## Ce<sub>2</sub>AgAuGe<sub>2</sub> (cerium silver gold germanide) [P3m1, no. 156]
MACE-MPA-0 (machine-learned potential) results
conventional cell volume (Z = 1): 136.5 Å³

## CuAl intermetallic [Pm-3m, no. 221]
PBEsol results
conventional cell volume (Z = 1): 26.04 Å³

## TiMo4 [R-3m]
PBEsol results
conventional cell volume (hexagonal axes): 229.0 Å³
number of formula units Z: 3

## CsPbClI<sub>2</sub> [Pmmm, no. 47]
PBEsol results
conventional cell volume: 210.8 Å³
number of formula units Z: 1

## Li<sub>4</sub>Al<sub>3</sub>GaC<sub>4</sub> (lithium aluminum gallium carbide) [P-43m, no. 215]
LDA results
conventional cell volume: 113.6 Å³
number of formula units Z: 1

## LiScF<sub>4</sub> (lithium scandium fluoride) [C2/m, no. 12]
SevenNet-0 (machine-learned potential) results
conventional cell volume: 137.5 Å³
number of atoms in the cell: 12

## TiRe intermetallic [Cmmm, no. 65]
PBE results
conventional cell volume: 60.79 Å³
number of atoms in the cell: 4

## K4InI3Br2 [C2/m]
PBEsol results
conventional cell volume (Z = 2): 788.3 Å³

## Hf<sub>3</sub>Zr<sub>4</sub>Sn intermetallic [Pmm2, no. 25]
MACE-MPA-0 (machine-learned potential) results
conventional cell volume (8 atoms): 181.5 Å³
volume per atom: 22.68 Å³

## ZnIn2P2Te [P-3m1]
r2SCAN+rVV10 results
conventional cell volume (Z = 2): 316.8 Å³

## Zr<sub>6</sub>FeBi<sub>2</sub> intermetallic [P-62m, no. 189]
PBEsol results
conventional cell volume (Z = 1): 192.4 Å³

## Pb<sub>2</sub>ZrTiO<sub>6</sub> (lead zirconium titanium oxide) [P4/mmm, no. 123]
AM05 results
remark: doubtful
conventional cell volume (10 atoms): 130.8 Å³